Task: estimate the r²SCAN result for monoclinic Hf2Nb2C3 in C2/m (remark: metallic, and in good metals electrons carry most of the heat).
Answer: electronic thermal conductivity by Wiedemann Franz at 300 K 35 W/(m K), bulk over shear modulus 1.49, longitudinal sound speed 6.35 km/s, transverse sound speed 3.78 km/s, mean sound speed 4.18 km/s, Debye temperature 524 K and minimum lattice thermal conductivity 1.4 W/(m K)

Task: estimate the r2SCAN+U result for monoclinic CrP4O11 in P2_1/c.
Answer: electron density of states mass 11 m_e, effective density of conduction states at 300 K 8.7e+20 per cm³, distance to the next conduction band of its spin 0.00 eV, distance to the conduction bottom of the other spin 0.37 eV, hole mass 43 m_e and hole density of states mass 19 m_e

Task: estimate the r²SCAN result for tetragonal BiPt2O4 in I4_1/a.
Answer: mean Bader charge (Bi) 2.03 e, mean Bader charge (Pt) 1.03 e and mean Bader charge (O) -1.02 e

Q: What does r²SCAN give for a full-Heusler Rh2MnSn(110) slab (Rh2MnSn termination above Rh2MnSn)?
A: The work function is 4.59 eV.

Task: estimate the r²SCAN result for trigonal ZrTa3V8 in P3m1.
Answer: shear modulus 33.1 GPa, Young's modulus 94.0 GPa, Poisson ratio 0.42, density 9.44 g/cm³, hydrostatic bulk modulus 191 GPa and universal anisotropy index 0.20

Q: What does r²SCAN give for the (11-20) surface of BaMgAuAg in R3m (7.1 Å film) (remark: doubtful)?
A: The density of states within about 0.2 eV of the Fermi level is 0.514 states/eV per atom.

Task: estimate the r²SCAN result for B19 TiPt in Pmma (remark: in its own antiferromagnetic order).
Answer: net magnetic moment 0.00 μB/atom

Q: What does r²SCAN give for rhombohedral Sc4MgB4ON2 in R3m?
A: The net magnetic moment is 0.00 μB/atom.

Task: estimate the r²SCAN result for trigonal Pb3Sn3S4Se2 in P3m1 (+1% [0001] uniaxial strain).
Answer: mean transverse strain -0.337 %

Q: What does LAK give for In2NbVO8 in P2 (remark: doubtful)?
A: The hole mass (harmonic mean over directions) is 1.389 m_e.

Task: estimate the HSE06 result for ThB4O8 in C2/c.
Answer: computed band gap 6.95 eV

Q: What does r2SCAN+rVV10 give for amorphous Hf65Zr35 oxynitride with 39% N (remark: a learned potential made the glass; this method failed its lab check; its conductivities tend to be low)?
A: The Allen-Feldman thermal conductivity at 300 K is 0.845 W/(m K) and the thermal diffusivity at 300 K is 0.347 mm²/s.

Q: What does HSE06+SOC give for Zn0.5Cd0.5S/In0.375Al0.625P on GaAs(110)?
A: The hole barrier from the first layer into the second is -0.773 eV, the computed first layer's gap is 2.54 eV and the computed second layer's gap is 2.19 eV.

Q: What does r2SCAN+U give for rhombohedral Sr2CoReO6 in R-3?
A: The sunlight absorbed by an opaque piece is 80 %, the daylight through a 10 nm film is 69 %, the width of hyperbolic range is 0.00 eV and the mean interband ε2 from 800 to 2500 nm is 2.3.

Task: estimate the r²SCAN result for a triclinic Mg5Ta4O15(001) slab in P1.
Answer: surface energy 1.01 J/m2

Task: estimate the r²SCAN result for tetragonal HfPt2Au in P4/mmm.
Answer: mean interband ε2 from 800 to 2500 nm 8.9

Q: What does HSE06 give for a neutral S vacancy in Rb2Pt3S4 in Fmmm (S-rich)?
A: The formation energy is 2.55 eV.

Task: estimate the HSE06 result for trigonal Cs2YScO4 in P-3m1.
Answer: computed band gap 3.99 eV

Task: estimate the r2SCAN+rVV10 result for monoclinic Bi2CdS4 in C2/m.
Answer: elastic constant (C46) -2.4 GPa

Task: estimate the r²SCAN result for orthorhombic LaY2In in Immm.
Answer: colour CIELAB (L*) 79, colour CIELAB (a*) 1, colour CIELAB (b*) 2 and colour CIELAB (C*) 2

Task: estimate the r2SCAN+rVV10 result for the ScPO4(100) (zircon type)/Mo(110) interface.
Answer: spacing 2.03 Å

Q: What does r²SCAN give for Ba4TbSbO8 in Cmmm?
A: The electron density of states mass is 0.58 m_e, the effective density of conduction states at 300 K is 1.1e+19 per cm³, the distance to the next conduction band is 0.71 eV, the hole mass is 6.1 m_e, the hole density of states mass is 6.4 m_e and the effective density of valence states at 300 K is 4e+20 per cm³.

Task: estimate the r²SCAN result for RbAgPbF6 in P312.
Answer: lowest optical phonon at the zone centre (negative if imaginary) 23.53 cm⁻¹, mean electronic relative permittivity 2.166 and long-wavelength refractive index (mean over directions) 1.472

Task: estimate the r2SCAN with HSE06 band edges result for Ni on Zn's site in LaZnPO in P4/nmm (remark: further charges may be stable).
Answer: emission width at 300 K (hole capture at charge -1) 0.28 eV

Q: What does r²SCAN give for NiAuF in Cmc21?
A: The sizes of spin moments (with spin-orbit coupling, Ni) is 1.40 μB.

Q: What does r²SCAN give for rhombohedral Y3Pt8Cu in R3m?
A: The reflectance (450 nm) is 59 %, the reflectance (550 nm) is 59 %, the reflectance (633 nm) is 54 % and the reflectance (650 nm) is 53 %.

Task: estimate the r2SCAN+rVV10 result for AgGa2Te4 in P-42m.
Answer: band centre from the Fermi level (filled shells, Te 5s) -11.09 eV, electrons per atom (filled shells, Te 5p) 4.3 and band centre from the Fermi level (filled shells, Te 5p) -2.55 eV

Q: What does r²SCAN give for monoclinic Cu2CdSiTe2S2 in C2?
A: The density is 5.25 g/cm³, the energy above competing phases is 58 meV/atom and the cohesive energy is 3.40 eV/atom.

Q: What does rVV10 give for SrBi2O4 in R-3m (+1.5% uniaxial strain along [11-20])?
A: The lowest optical phonon at the zone centre (negative if imaginary) is 40.62 cm⁻¹.

Task: estimate the r2SCAN+rVV10 with HSE06 band edges result for a sulvanite-type Cu3TaTe4(100)/cubic AlP(100) junction.
Answer: valence offset (film less substrate) 0.18 eV and conduction offset (film less substrate) -0.46 eV

Task: estimate the r²SCAN result for orthorhombic ScCu2Ga3 in Immm.
Answer: field gradient Vzz (Sc) 2.51 ×10²¹ V/m², field gradient's asymmetry (Sc) 0.13, quadrupole coupling size (Sc) 13.4 MHz and highest NQR line (Sc) 2.86 MHz

Task: estimate the r2SCAN+rVV10 result for a film of cubic ZrB12(110) on hexagonal Ti5Si3(10-10).
Answer: work of separation 5.22 J/m², shortest distance across 2.21 Å and contact potential 0.448 eV